Calculated properties

Compound	Space group	System	Theory	Result
PbPdF4	I4/mcm	-	r2SCAN meta-GGA	bulk modulus B 75 GPa
2H-molybdenum diselenide	P6_3/mmc	Re on the Mo site (ReMo)	r2SCAN+rVV10 with HSE06 band edges	E_ZPL (hole capture, initial charge 0) 1.04 eV; reorganisation energy λ for hole capture by a centre of charge 0 0.19 eV; mean energy of the phonons coupled to hole capture by a centre of charge 0 19 meV; lower bound on the Huang–Rhys factor S for hole capture in charge state 0 9.8; classical hole capture barrier (q = 0) 0.98 eV; PL band maximum ħω_max for radiative capture of a VBM hole in charge state 0 0.85 eV
rhombohedral PdAu2In4	R-3m	-	DFT (PBEsol)	bulk modulus B 86 GPa
hexagonal NaTaS2	P6_3/mmc	-	r2SCAN meta-GGA	E_above_hull 0.0 meV atom⁻¹; cohesive energy 5.11 eV atom⁻¹; calculated density 6.30 g/cc; E_form (SOC) -1.365 eV atom⁻¹
tetragonal ScSb2	P4/nmm	-	HSE06 hybrid DFT	theoretical Eg 0.00 eV
orthorhombic Ta3N5 (tantalum(V) nitride)	Cmcm	at T = 300 K	r2SCAN meta-GGA	lattice heat conductivity 14 W m⁻¹ K⁻¹; lattice thermal conductivity κl in the absence of isotopic disorder 14 W m⁻¹ K⁻¹; lattice contribution to the thermal conductivity with 100 nm grains 7.4 W m⁻¹ K⁻¹; lattice heat diffusivity 5.9 mm²/s; constant-volume volumetric heat capacity ρc_v 2.34 MJ/(m³ K); heat-capacity-weighted relative anharmonic linewidth (% of phonon frequency) 1.9
LaNiO2	P4/mmm	+0.8% uniaxial strain along [001]	PBEsol+DMFT	highest long-lived on-site d-electron moment in the paramagnetic (PM) phase 0.785 Bohr magnetons; instantaneous d-shell moment (maximum over sites) 1.083 Bohr magnetons
K2NiF4-type barium orthostannate	-	+1% [110] uniaxial strain	r2SCAN meta-GGA	E_strain 0.815 meV atom⁻¹; axial stress under uniaxial loading (tensile positive) 1.575 GPa
tetragonal LaZn2Ga2	I4/mmm	-	r2SCAN meta-GGA	σ_abs/V for a small spherical nanoparticle in water at λ = 400–700 nm 12 μm²/μm³; σ_abs/V for a small spherical nanoparticle in water at λ = 700–1350 nm 5.4 μm²/μm³
orthorhombic BaCN2 (barium cyanamide)	Pnma	-	HSE06 hybrid DFT	theoretical minimum direct band gap 4.60 eV; theoretical band gap including spin-orbit coupling 4.43 eV
tetragonal ThNI (thorium nitride iodide)	P4/nmm	-	r2SCAN+rVV10	K 26.2 GPa
SrCoOSe	P63mc	-	r2SCAN shifted to the HSE06 gap	long-wavelength index of refraction 2.15; high-frequency dielectric constant 4.64; index of refraction n for 589 nm light 2.25; birefringence in the long-wavelength limit 0.157; birefringence at 589 nm 0.206; Abbe number (νd) 14